rev-vdW-DF2 predicts that ZrReS2Te2 (space group P-6m2) has a unit-cell volume of 136.0 Å³ and a number of atoms in the cell of 6.
MACE-MPA-0 (machine-learned potential) gives Hf3Zr4Si (hafnium zirconium silicide) (space group Pmm2, no. 25) a volume of the conventional unit cell of 172.0 Å³ and a number of atoms in the cell of 8.